| crystal | symmetry | theory | result |
|---|---|---|---|
| IrNiSi4 | #166 | PET-OMat-S (machine-learned potential) | cell volume (hexagonal axes) 261.4 Å³; number of atoms in the cell 18; volume per atom 14.52 Å³ |
| TlRhO3 | #62 | DFT (r2SCAN) | cell volume 233.6 Å³; number of formula units Z 4 |
| rock-salt yttrium monosulfide | #225 | DFT-PBEsol | cell volume (8 atoms) 162.4 Å³; volume per atom 20.31 Å³ |
| TiO2 | P3121 | DFT-PBEsol | cell volume (Z = 3) 177.5 Å³ |
| Ta4Pd3Se12 | #12 | r2SCAN+rVV10 | cell volume 844.4 Å³; number of formula units Z 2 |
| Sr2CoO4 | #11 | DFT (r2SCAN) | cell volume 226.2 Å³; number of formula units Z 2; volume per atom 16.16 Å³ |
| MgV4Rh5 | #123 | DFT (r2SCAN) | cell volume 138.8 Å³; number of formula units Z 1 |
| CaLaCuTe3 | #11 | MACE-MPA-0 (machine-learned potential) | cell volume 383.9 Å³; number of atoms in the cell 12; volume per atom 31.99 Å³ |
| KNaBi8O12I2 | #71 | DFT (r2SCAN) | cell volume 1231 Å³; number of atoms in the cell 48 |
| LaMgGa | #189 | r2SCAN+rVV10 | cell volume 227.9 Å³; number of atoms in the cell 9 |
| BaGe3Te4 | #6 | DFT (r2SCAN) | cell volume (8 atoms) 260.6 Å³ |
| ScZr2Co3 | #123 | DFT (r2SCAN) | cell volume 97.62 Å³; number of formula units Z 1 |
| Rh2SiSe5 | #12 | r2SCAN+rVV10 | cell volume (32 atoms) 674.2 Å³; volume per atom 21.07 Å³ |
| Ba6PtAg | Amm2 | DFT-PBEsol | cell volume (Z = 2) 695.3 Å³ |
| SiTe (silicon monotelluride) | #62 | HSE06+D3 | cell volume (8 atoms) 200.7 Å³ |
| AuBiF4 | #65 | DFT-PBEsol | cell volume 232.4 Å³; number of atoms in the cell 12 |
| Ti8Ge | #139 | DFT (r2SCAN) | cell volume 301.7 Å³; number of formula units Z 2; volume per atom 16.76 Å³ |
| ZrMoC | #157 | PET-MAD-S 1.6 (machine-learned potential) | cell volume 130.1 Å³; number of formula units Z 3; volume per atom 14.46 Å³ |
| Pr2NiSb2 | #122 | r2SCAN+rVV10 | cell volume (Z = 4) 540.0 Å³ |
| gray arsenic | #166 | SevenNet-l3i5+D3(BJ) (machine-learned potential) | cell volume (hexagonal axes) 127.7 Å³; number of atoms in the cell 6; volume per atom 21.29 Å³ |
| CsCl-type ScCu | - | DFT-PBEsol | cell volume (2 atoms) 33.14 Å³ |
| Fe2TeSeS2 | Pm | DFT (r2SCAN) | cell volume 98.44 Å³; number of atoms in the cell 6 |
| BaAlSi | #187 | r2SCAN+rVV10 | cell volume (3 atoms) 82.77 Å³; volume per atom 27.59 Å³ |
| TiMo2TaS8 | #187 | rev-vdW-DF2 | cell volume 221.7 Å³; number of atoms in the cell 12; volume per atom 18.47 Å³ |
| Ag2HgPbTe4 | #121 | HSEsol | cell volume (16 atoms) 533.8 Å³ |
| Ni4TiSi3 | #35 | DFT (r2SCAN) | cell volume (16 atoms) 187.0 Å³ |
| KSb | P21/c | revPBE | cell volume 673.0 Å³; number of formula units Z 8; volume per atom 42.06 Å³ |
| Li2CS3 | #15 | DFT (r2SCAN) | cell volume (24 atoms) 471.4 Å³ |
| hexagonal neodymium oxide | - | DFT (r2SCAN) | cell volume 77.30 Å³; number of atoms in the cell 5; volume per atom 15.46 Å³ |
| KBiS2 | R-3m | DFT (r2SCAN) | cell volume (hexagonal axes, 12 atoms) 327.4 Å³; volume per atom 27.28 Å³ |
| In3AlPAs3 | #156 | DFT (r2SCAN) | cell volume 210.6 Å³; number of atoms in the cell 8 |
| Ti2MnCo | #123 | DFT (r2SCAN) | cell volume 52.04 Å³; number of atoms in the cell 4 |